{"compound": "CTe2", "space_group": "P-3m1", "method": "r2SCAN+rVV10", "conventional cell volume [Å³]": 63.15, "number of atoms in the cell": 3}
{"compound": "YZn3", "space_group": "Pnma", "method": "DFT-r2SCAN", "conventional cell volume [Å³]": 288.5, "number of atoms in the cell": 16, "volume per atom [Å³]": 18.03}
{"compound": "Zn2TaN3", "space_group": "Cmc21", "method": "HSE06+D3", "conventional cell volume (Z = 4) [Å³]": 296.4, "volume per atom [Å³]": 12.35}
{"compound": "RuCu3Al3", "space_group": "R3m", "method": "vdW-DF2", "conventional cell volume (hexagonal axes, Z = 3) [Å³]": 311.8}